Calculated properties

compound  symmetry  system  method  work function [eV]
FeRh2S4  Fd-3m  (110) surface, ending in S over Rh  DFT-r2SCAN  5.5